Simulation summary

r2SCAN+U run on Magnéli phase V₅O₉ finished: distance to the convex hull = 1 meV atom⁻¹, DOS at the Fermi level = 0.12 per eV per atom, γ_band = 3.9 mJ/(mol K²), theoretical density = 4.67 g/cm3